First-principles data

orthorhombic K2MgI4 (Cmmm) was studied in PET-OMAD-S+D3(BJ) (machine-learned potential), where its unit cell volume (Z = 2) equals 580.5 Å³.

rhombohedral SnCdTe2 (R-3m) was studied in LDA, where its volume of the unit cell (hexagonal axes, 12 atoms) equals 336.3 Å³.

Within r2SCAN+rVV10, orthorhombic NaZnAuS2 (Pccm) is found to have a volume of the conventional unit cell (10 atoms) of 212.3 Å³.

Within SevenNet-l3i5 (machine-learned potential), trigonal Fe3Co10Pd (P3m1) is found to have a unit cell volume (Z = 1) of 151.1 Å³.

hexagonal WP (tungsten monophosphide) (P6_3/mmc) was studied in GGA-PBEsol, where its cell volume V (Z = 2) equals 56.92 Å³ and its volume per atom equals 14.23 Å³.

hexagonal BaTaAs2 (P6_3/mmc) was studied in LDA, where its volume of the conventional unit cell equals 183.7 Å³ and its number of atoms in the cell equals 8.

Within r²SCAN, LiMg3SnB4H (P3m1) is found to have a volume of the conventional unit cell of 120.5 Å³, a number of atoms in the cell of 10 and a volume per atom of 12.05 Å³.

Within GFN1-xTB (tight binding), tetragonal ordered InP0.5As0.5 (P-4m2) is found to have a unit cell volume (4 atoms) of 109.0 Å³ and a volume per atom of 27.25 Å³.

Within rVV10, Ir4S3OCl4 (P3m1) is found to have a volume of the conventional unit cell of 228.7 Å³ and a number of formula units Z of 1.

orthorhombic Sc3Ni6Zn2In (Immm) was studied in HSE06, where its unit cell volume (Z = 2) equals 339.5 Å³ and its volume per atom equals 14.15 Å³.

Within optB88-vdW, AlBNAs (Amm2) is found to have a volume of the conventional unit cell of 132.2 Å³ and a number of atoms in the cell of 8.

hexagonal NbPtCu (P-6m2) was studied in r²SCAN, where its unit cell volume (Z = 1) equals 44.49 Å³.

Within r2SCAN+rVV10, orthorhombic Rb2NiSb2 (Cmcm) is found to have a cell volume V (20 atoms) of 663.9 Å³.

Within r²SCAN, monoclinic Pd2GaTe (P2_1/c) is found to have a conventional cell volume of 304.6 Å³ and a number of formula units Z of 4.

rhombohedral Ti2InN (R-3m) was studied in MACE-MPA-0 (machine-learned potential), where its unit cell volume (hexagonal axes, Z = 3) equals 175.6 Å³ and its volume per atom equals 14.64 Å³.

Within vdW-DF3-opt1, tetragonal Ti2Nb3Cu5 (P4/mmm) is found to have a volume of the unit cell (Z = 1) of 142.2 Å³ and a volume per atom of 14.22 Å³.

hexagonal RhCo (P-6m2) was studied in PET-OMat-S (machine-learned potential), where its cell volume (2 atoms) equals 25.43 Å³ and its volume per atom equals 12.71 Å³.

Within r²SCAN, pyrite-type OsS2 (Pa-3) is found to have a unit-cell volume (Z = 4) of 179.2 Å³.

triclinic LiSe (P-1) was studied in GGA-PBEsol, where its unit cell volume (4 atoms) equals 81.81 Å³.

cubic perovskite lead(II) zirconate was studied in GGA-PBE, where its volume of the conventional unit cell (Z = 1) equals 73.42 Å³ and its volume per atom equals 14.68 Å³.

Within r2SCAN+rVV10, rhombohedral TlSbS2 (thallium antimony disulfide) (R-3m) is found to have a unit cell volume (hexagonal axes, Z = 3) of 305.6 Å³.

Within r²SCAN, cubic perovskite caesium magnesium chloride is found to have a unit cell volume (Z = 1) of 131.0 Å³.

rhombohedral Hf2GaZn3 (R-3m) was studied in r²SCAN, where its unit cell volume (hexagonal axes, Z = 3) equals 290.8 Å³.

Within vdW-DF-cx, BiSeBr (P63mc) is found to have a cell volume of 187.6 Å³, a number of formula units Z of 2 and a volume per atom of 31.26 Å³.

Within LDA, tetragonal ordered Al0.5Ga0.5P (P-4m2) is found to have a unit cell volume (4 atoms) of 79.24 Å³.

Within r²SCAN, trigonal LiZnAlF6 (P-31c) is found to have a conventional cell volume (18 atoms) of 179.3 Å³.

VMoC (Pna21) was studied in r²SCAN, where its volume of the conventional unit cell equals 139.3 Å³, its number of atoms in the cell equals 12 and its volume per atom equals 11.61 Å³.

Within r2SCAN+rVV10, triclinic C12H14Cl4N4O2Pt (P-1) is found to have a unit-cell volume (Z = 1) of 398.9 Å³.

Within GGA-PBEsol, trigonal Ga5AlN6 (P31m) is found to have a cell volume V of 134.7 Å³, a number of formula units Z of 1 and a volume per atom of 11.22 Å³.

Within r2SCAN+rVV10, hexagonal SrCoOS (P6_3mc) is found to have a cell volume V (Z = 2) of 145.8 Å³ and a volume per atom of 18.23 Å³.

rock-salt cadmium monosulfide was studied in MACE-MPA-0 (machine-learned potential), where its unit-cell volume (8 atoms) equals 166.9 Å³.

PNO (Cc) was studied in LDA, where its unit-cell volume (Z = 4) equals 143.6 Å³ and its volume per atom equals 11.97 Å³.